We ran r2SCAN on intermetallic La4PtAl12 (Im-3m, #229) and found that its EFG Vzz (La) is 6.32 ×10²¹ V/m², its EFG asymmetry parameter η at the La site is 0.00, its La quadrupolar coupling constant CQ (absolute value) is 31.5 MHz, its frequency of the uppermost La NQR line is 6.75 MHz and its EFG Vzz (Pt) is 0.00 ×10²¹ V/m².

When the gallium aluminum nitride Ga3AlN4 (Pm, #6) is calculated with r2SCAN, the EFG Vzz (Al) is 0.27 ×10²¹ V/m², the EFG asymmetry parameter η at the Al site is 0.42, the Al quadrupolar coupling constant CQ (absolute value) is 0.951 MHz and the frequency of the uppermost Al NQR line is 0.276 MHz.

When intermetallic Ni3Pt4Zn (I4/mmm, #139) is calculated with r2SCAN, the EFG Vzz (Zn) is -1.61 ×10²¹ V/m², the EFG asymmetry parameter η at the Zn site is 0.00, the Zn quadrupolar coupling constant CQ (absolute value) is 4.75 MHz and the frequency of the uppermost Zn NQR line is 1.43 MHz.

When LaRhSi (P21/c) is calculated with r2SCAN, the EFG Vzz (Si) is -4.40 ×10²¹ V/m² and the EFG asymmetry parameter η at the Si site is 0.87.